Within r²SCAN, monoclinic Na<sub>3</sub>Mn<sub>2</sub>TaS<sub>6</sub> (C2/m) is found to have an energy above the convex hull of 19 meV/atom, an energy of cohesion of 4.21 eV atom⁻¹, a crystal density of 3.94 g/cm³ and an energy of formation including the spin-orbit interaction of -1.257 eV atom⁻¹. Within r2SCAN+U, monoclinic KCe<sub>3</sub>Br<sub>8</sub> (C2/m) is found to have an energy above the convex hull of 51 meV/atom and a crystal density of 3.69 g/cm³. Within r²SCAN, trigonal EuB<sub>12</sub>H<sub>12</sub> (P31c) is found to have an energy above the convex hull of 0.0 meV/atom, an energy of cohesion of 4.55 eV atom⁻¹ and a crystal density of 2.03 g/cm³. monoclinic C<sub>13</sub>H<sub>12</sub>BrF<sub>3</sub>O<sub>2</sub> (P2<sub>1</sub>) was studied in r2SCAN+rVV10, where its energy above the convex hull equals 236 meV/atom, its energy of cohesion equals 4.83 eV atom⁻¹ and its crystal density equals 1.78 g/cm³. Within r2SCAN+rVV10, tetragonal Pb<sub>2</sub>IBrF<sub>2</sub> (P4mm) is found to have an energy above the convex hull of 5 meV/atom, an energy of cohesion of 3.60 eV atom⁻¹, a crystal density of 7.62 g/cm³ and an energy of formation including the spin-orbit interaction of -1.664 eV atom⁻¹. Within r2SCAN+rVV10, C4H14Cl4CuN2 (P21/c) is found to have an energy above the convex hull of 46 meV/atom, an energy of cohesion of 3.77 eV atom⁻¹ and a crystal density of 1.97 g/cm³. orthorhombic Na<sub>2</sub>RhF<sub>5</sub> (Cmcm) was studied in r²SCAN, where its energy above the convex hull equals 59 meV/atom, its energy of cohesion equals 3.89 eV atom⁻¹ and its crystal density equals 3.35 g/cm³. Within r²SCAN, tetragonal Ba<sub>3</sub>Mg<sub>4</sub> (I4/mmm) is found to have an energy above the convex hull of 97 meV/atom, an energy of cohesion of 1.84 eV atom⁻¹ and a crystal density of 3.07 g/cm³. Within r²SCAN, alpha-Rb<sub>2</sub>C<sub>2</sub>O<sub>4</sub> is found to have an energy above the convex hull of 31 meV/atom, an energy of cohesion of 5.17 eV atom⁻¹ and a crystal density of 3.21 g/cm³. RbTe3O6F (R-3) was studied in r²SCAN, where its energy above the convex hull equals 0.0 meV/atom, its energy of cohesion equals 3.73 eV atom⁻¹, its crystal density equals 5.06 g/cm³ and its energy of formation including the spin-orbit interaction equals -1.400 eV atom⁻¹. monoclinic FePaV<sub>2</sub>O<sub>8</sub> (Cm) was studied in r2SCAN+U, where its energy above the convex hull equals 178 meV/atom, its crystal density equals 5.17 g/cm³ and its energy of formation including the spin-orbit interaction equals -2.571 eV atom⁻¹. monoclinic HoP<sub>5</sub>O<sub>14</sub> (C2/c) was studied in r²SCAN (remark: 4f levels left out), where its energy above the convex hull equals 0.0 meV/atom and its crystal density equals 3.54 g/cm³. AgScSnS4 (Imma) was studied in r²SCAN, where its energy above the convex hull equals 0.0 meV/atom, its energy of cohesion equals 4.18 eV atom⁻¹, its crystal density equals 4.26 g/cm³ and its energy of formation including the spin-orbit interaction equals -1.036 eV atom⁻¹. Within r²SCAN, orthorhombic Sm<sub>2</sub>(CN<sub>2</sub>)NCl (Cmmm) (remark: 4f levels left out) is found to have an energy above the convex hull of 0.0 meV/atom and a crystal density of 5.58 g/cm³. Within r²SCAN, Y2Cu2O5 (C2/m) is found to have an energy above the convex hull of 61 meV/atom, an energy of cohesion of 5.79 eV atom⁻¹ and a crystal density of 5.85 g/cm³. Within r²SCAN, monoclinic Ca<sub>2</sub>LaBiO<sub>6</sub> (P2<sub>1</sub>/c) is found to have an energy above the convex hull of 53 meV/atom, an energy of cohesion of 5.34 eV atom⁻¹, a crystal density of 5.89 g/cm³ and an energy of formation including the spin-orbit interaction of -2.548 eV atom⁻¹. CaEu2(BO3)2 (C2/m) was studied in r²SCAN, where its energy above the convex hull equals 18 meV/atom, its energy of cohesion equals 6.33 eV atom⁻¹ and its crystal density equals 5.61 g/cm³. monoclinic C<sub>16</sub>H<sub>16</sub>S<sub>8</sub> (P2<sub>1</sub>/c) was studied in r2SCAN+rVV10, where its energy above the convex hull equals 331 meV/atom, its energy of cohesion equals 4.43 eV atom⁻¹ and its crystal density equals 1.50 g/cm³. Within r2SCAN+rVV10, orthorhombic MgInBr<sub>3</sub> (Pnma) is found to have an energy above the convex hull of 4 meV/atom, an energy of cohesion of 3.10 eV atom⁻¹ and a crystal density of 4.47 g/cm³. triclinic C<sub>9</sub>H<sub>12</sub>CuN<sub>4</sub>O<sub>6</sub> (P-1) was studied in r2SCAN+rVV10, where its energy above the convex hull equals 192 meV/atom, its energy of cohesion equals 4.76 eV atom⁻¹ and its crystal density equals 1.86 g/cm³. KPbCeBr6 (P-31c) was studied in r2SCAN+U, where its energy above the convex hull equals 20 meV/atom and its crystal density equals 4.01 g/cm³. Within r²SCAN, Pb2PtO4 (Pbam) is found to have an energy above the convex hull of 5 meV/atom, an energy of cohesion of 4.26 eV atom⁻¹, a crystal density of 9.67 g/cm³ and an energy of formation including the spin-orbit interaction of -0.970 eV atom⁻¹. orthorhombic CsHoZnTe<sub>3</sub> (Cmcm) was studied in r2SCAN+rVV10 (remark: 4f levels left out), where its energy above the convex hull equals 0.0 meV/atom, its crystal density equals 5.86 g/cm³ and its energy of formation including the spin-orbit interaction equals -1.291 eV atom⁻¹. Experiment gives it a density of 5.847 g/cm³ (orthorhombic, 153 K, calculated from X-ray cell). Within r2SCAN+U+rVV10, trigonal CsVSbI<sub>6</sub> (P312) is found to have an energy above the convex hull of 72 meV/atom, a crystal density of 4.20 g/cm³ and an energy of formation including the spin-orbit interaction of -0.761 eV atom⁻¹.